Computed values

Calculations on Al on Ga's site next to N on O's site in InGaZnO4 (P2/m) (an ordered alloy) with HSE06 (remark: Al_Ga–N_O(+5) may not be converged; N_O(+5) may not be converged) yield an E_bind for Fermi level at the valence band maximum (> 0 is attractive) of -0.06 eV.

Calculations on the Ti_Si–V_Si complex in 4H-SiC (P6_3mc) with HSE06 (remark: Ti_Si–v_Si(+1) can rearrange into a lower defect; Ti_Si–v_Si can rearrange into a lower defect; v_Si can rearrange into a lower defect) yield an E_bind for Fermi level at the valence band maximum (> 0 is attractive) of -0.02 eV.

Calculations on interstitial H next to interstitial O in diamond cubic Si (Fd-3m) with HSE06 yield an E_bind for Fermi level at the valence band maximum (> 0 is attractive) of 0.32 eV, an E_bind for Fermi level in the middle of the gap (> 0 is attractive) of 0.32 eV, an E_bind for Fermi level at the conduction band minimum (> 0 is attractive) of 0.49 eV and an E_bind for neutral defects (> 0 is attractive) of 0.30 eV.

With HSE06, we obtain for Ba on Hf's site next to Zr on Hf's site in monoclinic HfO2 (P21/c) (remark: the host may rearrange around Ba_Hf–Zr_Hf(0); the host may rearrange around Ba_Hf(0)) an E_bind for (Ba_Hf–Zr_Hf)^{0} from Ba_Hf^{0} + Zr_Hf^{0} (> 0 is attractive) of 0.04 eV.

Calculations on the Be_Al–Li_Al complex in AlN with r2SCAN yield an E_bind for (Be_Al–Li_Al)^{+1} from Be_Al^{0} + Li_Al^{+1} (> 0 is attractive) of 0.20 eV, an E_bind for (Be_Al–Li_Al)^{0} from Be_Al^{0} + Li_Al^{0} (> 0 is attractive) of 0.34 eV, an E_bind for (Be_Al–Li_Al)^{-1} from Be_Al^{-1} + Li_Al^{0} (> 0 is attractive) of 0.34 eV, an E_bind for (Be_Al–Li_Al)^{-2} from Be_Al^{-1} + Li_Al^{-1} (> 0 is attractive) of -0.18 eV and an E_bind for (Be_Al–Li_Al)^{-3} from Be_Al^{-1} + Li_Al^{-2} (> 0 is attractive) of -1.11 eV.

With HSE06, we obtain for the S_N–Zn_Ga complex in GaN an E_bind for (S_N–Zn_Ga)^{0} from S_N^{+1} + Zn_Ga^{-1} (> 0 is attractive) of 0.84 eV.

Calculations on the S_As–Sn_In complex in CuAu-type GaInAs2 (atomically ordered alloy) with r2SCAN yield an E_bind for (S_As–Sn_In)^{+2} from S_As^{+1} + Sn_In^{+1} (> 0 is attractive) of -0.55 eV.

Calculations on Sn on In's site next to interstitial F in bixbyite In2O3 (Ia-3) with r2SCAN (remark: F_i can rearrange into a lower defect) yield an E_bind for (Sn_In–F_i)^{0} from Sn_In^{+1} + F_i^{-1} (> 0 is attractive) of 0.45 eV.

With HSE06, we obtain for the V_O–V_Y complex in cubic Y2O3 an E_bind for Fermi level in the middle of the gap (> 0 is attractive) of 2.82 eV, an E_bind for Fermi level at the conduction band minimum (> 0 is attractive) of 0.02 eV and an E_bind for neutral defects (> 0 is attractive) of 6.01 eV.

With HSE06, we obtain for the Sr_La–V_La complex in hexagonal La2O3 an E_bind for Fermi level in the middle of the gap (> 0 is attractive) of -0.32 eV and an E_bind for Fermi level at the conduction band minimum (> 0 is attractive) of -0.32 eV.

With HSE06, we obtain for As on Ge's site next to S on Ge's site in diamond-cubic Ge (Fd-3m) an E_bind for (As_Ge–S_Ge)^{+1} from As_Ge^{+1} + S_Ge^{0} (> 0 is attractive) of 1.04 eV.